Computed values

compound  theory  remark  result
B63H30N7 glass (1.746 g/cm3)  r2SCAN+rVV10  a learned potential made the glass  harmonic specific heat at 100 K 0.207 J/g·K; harmonic specific heat at 150 K 0.427 J/g·K; harmonic specific heat at 200 K 0.693 J/g·K; harmonic specific heat at 250 K 0.969 J/g·K; harmonic specific heat at 300 K 1.23 J/g·K; harmonic specific heat at 400 K 1.64 J/g·K
glassy Cu75Zr25  r2SCAN meta-GGA  a learned potential made the glass; some cells are partly ordered  harmonic specific heat at 100 K 0.236 J/g·K; harmonic specific heat at 150 K 0.291 J/g·K; harmonic specific heat at 200 K 0.316 J/g·K; harmonic specific heat at 250 K 0.329 J/g·K; harmonic specific heat at 300 K 0.336 J/g·K; harmonic specific heat at 400 K 0.344 J/g·K
amorphous Ta71Ti17Ge12 oxide  r2SCAN+rVV10  a learned potential made the glass  harmonic specific heat at 100 K 0.142 J/g·K; harmonic specific heat at 150 K 0.210 J/g·K; harmonic specific heat at 200 K 0.263 J/g·K; harmonic specific heat at 250 K 0.303 J/g·K; harmonic specific heat at 300 K 0.334 J/g·K; harmonic specific heat at 400 K 0.375 J/g·K
B52N21H17Si10 glass (1.729 g/cm3)  r2SCAN+rVV10  a learned potential made the glass  harmonic specific heat at 100 K 0.241 J/g·K; harmonic specific heat at 150 K 0.436 J/g·K; harmonic specific heat at 200 K 0.640 J/g·K; harmonic specific heat at 250 K 0.835 J/g·K; harmonic specific heat at 300 K 1.01 J/g·K; harmonic specific heat at 400 K 1.29 J/g·K
Ge43Sb25Se32 glass  r2SCAN+rVV10  a learned potential made the glass  harmonic specific heat at 100 K 0.204 J/g·K; harmonic specific heat at 150 K 0.242 J/g·K; harmonic specific heat at 200 K 0.259 J/g·K; harmonic specific heat at 250 K 0.269 J/g·K; harmonic specific heat at 300 K 0.274 J/g·K; harmonic specific heat at 400 K 0.279 J/g·K
amorphous Zn40Sn31Al19Ga10 oxide  r2SCAN+rVV10  a learned potential made the glass  harmonic specific heat at 100 K 0.194 J/g·K; harmonic specific heat at 150 K 0.290 J/g·K; harmonic specific heat at 200 K 0.365 J/g·K; harmonic specific heat at 250 K 0.423 J/g·K; harmonic specific heat at 300 K 0.466 J/g·K; harmonic specific heat at 400 K 0.521 J/g·K
SiO1.556N0.296 glass  r2SCAN+rVV10  a learned potential made the glass; the cells have voids  harmonic specific heat at 500 K 0.967 J/g·K; harmonic specific heat at 600 K 1.03 J/g·K
39.4In2O3–42.5SnO2–11Ga2O3–7.1Al2O3 glass (mol%)  r2SCAN+rVV10  a learned potential made the glass  harmonic specific heat at 100 K 0.170 J/g·K; harmonic specific heat at 150 K 0.249 J/g·K; harmonic specific heat at 200 K 0.311 J/g·K; harmonic specific heat at 250 K 0.358 J/g·K; harmonic specific heat at 300 K 0.392 J/g·K; harmonic specific heat at 400 K 0.436 J/g·K
Ge14Te73Se13 glass  r2SCAN+rVV10  a learned potential made the glass  harmonic specific heat at 500 K 0.217 J/g·K; harmonic specific heat at 600 K 0.218 J/g·K
amorphous Sn71Ga15In14 oxide  r2SCAN+rVV10  a learned potential made the glass  harmonic specific heat at 500 K 0.452 J/g·K; harmonic specific heat at 600 K 0.467 J/g·K
amorphous B72Si20C8 at 2.234 g/cm³  r2SCAN+rVV10  a learned potential made the glass  harmonic specific heat at 100 K 0.223 J/g·K; harmonic specific heat at 150 K 0.445 J/g·K; harmonic specific heat at 200 K 0.661 J/g·K; harmonic specific heat at 250 K 0.850 J/g·K; harmonic specific heat at 300 K 1.01 J/g·K; harmonic specific heat at 400 K 1.23 J/g·K
amorphous Ga65In27Zn8 oxide  r2SCAN+rVV10  a learned potential made the glass  harmonic specific heat at 500 K 0.523 J/g·K; harmonic specific heat at 600 K 0.540 J/g·K
Ga13Se87 glass  r2SCAN+rVV10  a learned potential made the glass  harmonic specific heat at 100 K 0.229 J/g·K; harmonic specific heat at 150 K 0.269 J/g·K; harmonic specific heat at 200 K 0.289 J/g·K; harmonic specific heat at 250 K 0.300 J/g·K; harmonic specific heat at 300 K 0.306 J/g·K; harmonic specific heat at 400 K 0.312 J/g·K
Sb28Se62Te10 glass  r2SCAN+rVV10  a learned potential made the glass  harmonic specific heat at 500 K 0.257 J/g·K; harmonic specific heat at 600 K 0.258 J/g·K
55.6TiO2–11.1Al2O3–33.3TeO2 glass (mol%)  r2SCAN+rVV10  a learned potential made the glass  harmonic specific heat at 500 K 0.645 J/g·K; harmonic specific heat at 600 K 0.670 J/g·K
89TiO2–4.7Nb2O5–6.3PbO glass (mol%)  r2SCAN+rVV10  a learned potential made the glass  harmonic specific heat at 100 K 0.218 J/g·K; harmonic specific heat at 150 K 0.348 J/g·K; harmonic specific heat at 200 K 0.451 J/g·K; harmonic specific heat at 250 K 0.529 J/g·K; harmonic specific heat at 300 K 0.587 J/g·K; harmonic specific heat at 400 K 0.661 J/g·K
amorphous Si61B39 oxynitride with 32% N  r2SCAN+rVV10  a learned potential made the glass  harmonic specific heat at 100 K 0.243 J/g·K; harmonic specific heat at 150 K 0.398 J/g·K; harmonic specific heat at 200 K 0.537 J/g·K; harmonic specific heat at 250 K 0.659 J/g·K; harmonic specific heat at 300 K 0.765 J/g·K; harmonic specific heat at 400 K 0.931 J/g·K
Si0.72Ba0.19Mg0.09O0.545N0.784 glass  r2SCAN+rVV10  a learned potential made the glass  harmonic specific heat at 500 K 0.689 J/g·K; harmonic specific heat at 600 K 0.731 J/g·K
76.6TiO2–14.3Nb2O5–9.1SiO2 glass (mol%)  r2SCAN+rVV10  a learned potential made the glass  harmonic specific heat at 500 K 0.740 J/g·K; harmonic specific heat at 600 K 0.770 J/g·K
78.4SnO2–18.6MgO–3.1Ga2O3 glass (mol%)  r2SCAN+rVV10  a learned potential made the glass  harmonic specific heat at 100 K 0.163 J/g·K; harmonic specific heat at 150 K 0.250 J/g·K; harmonic specific heat at 200 K 0.320 J/g·K; harmonic specific heat at 250 K 0.372 J/g·K; harmonic specific heat at 300 K 0.410 J/g·K; harmonic specific heat at 400 K 0.459 J/g·K
glassy W65Al19Ni16  r2SCAN meta-GGA  a learned potential made the glass; some cells are partly ordered  harmonic specific heat at 500 K 0.181 J/g·K; harmonic specific heat at 600 K 0.183 J/g·K
71SiO2–14.8B2O3–14.2Al2O3 glass (mol%)  r2SCAN+rVV10  a learned potential made the glass; the cells have voids  harmonic specific heat at 500 K 1.02 J/g·K; harmonic specific heat at 600 K 1.09 J/g·K
54SiO2–24.1B2O3–21.9Al2O3 glass (mol%)  r2SCAN+rVV10  a learned potential made the glass  harmonic specific heat at 100 K 0.285 J/g·K; harmonic specific heat at 150 K 0.443 J/g·K; harmonic specific heat at 200 K 0.580 J/g·K; harmonic specific heat at 250 K 0.696 J/g·K; harmonic specific heat at 300 K 0.794 J/g·K; harmonic specific heat at 400 K 0.945 J/g·K
30.2Ga2O3–28.6Bi2O3–41.3TeO2 glass (mol%)  r2SCAN+rVV10  a learned potential made the glass  harmonic specific heat at 100 K 0.162 J/g·K; harmonic specific heat at 150 K 0.221 J/g·K; harmonic specific heat at 200 K 0.265 J/g·K; harmonic specific heat at 250 K 0.298 J/g·K; harmonic specific heat at 300 K 0.322 J/g·K; harmonic specific heat at 400 K 0.352 J/g·K